We ran DFT-r2SCAN on ZrTaB4 (space group Immm) and found that its volume of the conventional unit cell is 115.7 Å³ and its number of atoms in the cell is 12. When BaIrO3 (space group C2/c) is calculated with DFT-r2SCAN, the volume of the conventional unit cell is 822.0 Å³ and the number of atoms in the cell is 60. We ran r²SCAN+rVV10 on AuSiNS (space group P2_1/c) and found that its volume of the conventional unit cell is 269.4 Å³ and its number of formula units Z is 4. We ran DFT-r2SCAN on Ag2Ga (space group P-62m) and found that its volume of the conventional unit cell is 150.8 Å³, its number of formula units Z is 3 and its volume per atom is 16.76 Å³. When GeAsTe3 (space group R-3) is calculated with r²SCAN+rVV10, the volume of the conventional unit cell (hexagonal axes, 30 atoms) is 903.6 Å³. We ran MACE-MPA-0 (machine-learned potential) on Hf4Pt4Zn3Cd (space group P-1) and found that its volume of the conventional unit cell (12 atoms) is 211.6 Å³ and its volume per atom is 17.64 Å³. We ran PET-OMAD-S (machine-learned potential) on HfNiSi (space group Pnma) and found that its volume of the conventional unit cell (12 atoms) is 171.4 Å³. When MgCd2ZnSe4 (space group Pm) is calculated with DFT-r2SCAN, the volume of the conventional unit cell is 213.1 Å³ and the number of atoms in the cell is 8.